Calculated properties

[HSE06] LaI3 [Cmcm]: theoretical minimum vertical gap between the valence and conduction bands = 2.94 eV
[PBE] Ge3 Os2 Y3 [Cmcm, #63]: density ρ = 8.86 g cm⁻³, E_hull (compound itself excluded from the hull) = 28 meV per atom, crystal binding energy relative to isolated atoms = 5.72 eV per atom, DOS(EF) = 0.39 per eV per atom
[PBEsol] AlH3 [R-3c]: total (electronic + ionic) dielectric constant = 12.6
[r²SCAN+U] Ca1 Mn1 O2 [Fd-3m, #227]: density ρ = 4.29 g cm⁻³